LaTe3 (Cmcm) by linear response in PBEsol → λ 0.56
orthorhombic NaCaPt$_2$P$_2$ (No. 44) by linear response in PBEsol → λ 0.80
orthorhombic LaRhGeSi (No. 63) by linear response in PBEsol → λ 0.64
cubic LiCuH$_3$ (No. 221) by linear response in r2SCAN → λ 0.76
cubic Mo$_3$Tc (No. 225) by linear response in PBEsol → λ 1.35
YCoSi2 (Cmcm) by linear response in PBEsol → λ 0.47
tetragonal LuSbTe (No. 129) by linear response in PBEsol → λ 0.35
Li4H (R-3m) by linear response in PBEsol → λ 0.55
LuMo2Ga4 (I4/mmm) by linear response in PBEsol → λ 0.41
orthorhombic WMoB$_2$ (No. 38) by linear response in PBEsol → λ 0.61
LiLu2Te3 (Immm) by linear response in PBEsol → λ 0.37
tetragonal Li$_2$CuSi$_2$ (No. 141) by linear response in PBEsol → λ 0.29
tetragonal TlInPb$_2$ (No. 123) by linear response in PBEsol → λ 1.06
cubic silicon diphosphide by linear response in PBEsol → λ 0.18
D019 yttrium trialuminide (No. 194) by linear response in r2SCAN → λ 0.27
LiOsAl2 (Fm-3m) by linear response in PBEsol → λ 0.40
PdBiSb (P213) by linear response in PBEsol → λ 0.39
cubic MgRh$_2$Tl (No. 225) by linear response in PBEsol → λ 0.10
tetragonal ditungsten boride (W$_2$B) (No. 87) by linear response in PBEsol → λ 0.69
tetragonal RhBe$_2$ (No. 139) by linear response in PBEsol → λ 0.35
orthorhombic TaIrZn (No. 63) by linear response in PBEsol → λ 0.72
rhombohedral CaTi$_4$CN$_4$ (No. 166) by linear response in PBEsol → λ 0.51
B2 LuMg (Pm-3m) by linear response in PBEsol → λ 0.39
cubic ScRu$_2$In (No. 225) by linear response in PBEsol → λ 0.76